Computed values

Calculations on a film of body-centered cubic V(100) on tetragonal Cu2HgSiTe4(001) with r2SCAN+rVV10 yield a minimum atom–atom distance between film and substrate of 2.66 Å and an interface dipole barrier of -1.18 eV.